Calculated properties

Ca3Y3As2PS3 (space group Cm); PBEsol; unit cell volume 553.6 Å³; number of atoms in the cell 24
trigonal PdCuIn2 (space group P-3m1, no. 164); HSE06; unit cell volume (Z = 1) 79.47 Å³
tetragonal MgS3 (space group P-421m, no. 113); WC; unit cell volume 173.7 Å³; number of atoms in the cell 8
MgPb2Fe2S5 (space group R3m); PET-OMat-S (machine-learned potential); unit cell volume (hexagonal axes, 30 atoms) 600.6 Å³
orthorhombic RbThF5 (space group Pbcm, no. 57); r2SCAN; unit cell volume (Z = 4) 462.6 Å³; volume per atom 16.52 Å³
tetragonal Fe6PtGe (space group P4/mmm, no. 123); PBEsol; unit cell volume 95.49 Å³; number of formula units Z 1
orthorhombic Pt2Cu5Zn (space group Pbam, no. 55); r2SCAN; unit cell volume (16 atoms) 202.9 Å³
chalcopyrite CuGaTe2; PET-OMAD-S+D3(BJ) (machine-learned potential); unit cell volume 414.7 Å³; number of formula units Z 4
rhombohedral NiZn2Cu4 (space group R3m, no. 160); SevenNet-0 (machine-learned potential); unit cell volume (hexagonal axes) 257.5 Å³; number of atoms in the cell 21; volume per atom 12.26 Å³
orthorhombic K2CuAs (space group Cmcm, no. 63); r2SCAN+rVV10; unit cell volume (Z = 4) 432.0 Å³
cubic Sr2MnGeO6 (space group Fm-3m, no. 225); r2SCAN+U; unit cell volume (Z = 4) 440.4 Å³
hexagonal KBaMo6Se6 (space group P-6, no. 174); PET-OMAD-S (machine-learned potential); unit cell volume 308.3 Å³; number of atoms in the cell 14
tetragonal PtS (space group P42/mmc, no. 131); PET-OMat-S (machine-learned potential); unit cell volume (4 atoms) 76.06 Å³
trigonal InSiS (space group P-3m1, no. 164); r2SCAN+rVV10; unit cell volume 1894 Å³; number of atoms in the cell 78
monoclinic Bi2Se2Te (space group Cm, no. 8); MACE-MPA-0+D3(BJ) (machine-learned potential); unit cell volume (10 atoms) 303.5 Å³
rock-salt LiBr (space group Fm-3m); vdW-DF2; unit cell volume (Z = 4) 175.8 Å³